hexagonal BaAl(BO3)F2 (P-62c, no. 190) was studied in r2SCAN, where its centroid of the Ba-projected phonon DOS equals 96 1/cm, its centroid of the Al-projected phonon DOS equals 464 1/cm, its centroid of the B-projected phonon DOS equals 915 1/cm, its centroid of the O-projected phonon DOS equals 530 1/cm and its centroid of the F-projected phonon DOS equals 279 1/cm.
cubic barium osmium hydride Ba2OsH6 (Fm-3m, no. 225) was studied in r2SCAN, where its centroid of the Ba-projected phonon DOS equals 92 1/cm, its centroid of the Os-projected phonon DOS equals 118 1/cm and its centroid of the H-projected phonon DOS equals 1040 1/cm.